Computed values

[DFT-HSE06] monoclinic HfO2, C_O-C_O (remark: C_O–C_O(+8) may not be converged; the host may rearrange around C_O–C_O(+8); the host may rearrange around C_O(+6); C_O(+6) may not be converged; a level of C_O–C_O may be missing): binding energy Eb for Fermi level at the host's own trapped hole's level (isolated defects minus complex) = -10.15 eV